DFT results

Crystal & Space group & Functional & Relative coherence contribution to the lattice thermal conductivity at 300 K (r2SCAN) [%] & Average frequency-normalised phonon broadening at 300 K at the r2SCAN level [%] \\
\hline
GdNbO$_4$ (gadolinium niobate) & No. 15 & Boltzmann equation in r2SCAN & 8.30 & 2.4 \\